Calculated properties

Within r²SCAN, ordered AlP<sub>0.6</sub>As<sub>0.4</sub> [C2] is found to have a ⟨d⟩ from the Al site to its 4 NNs of 2.405 Å.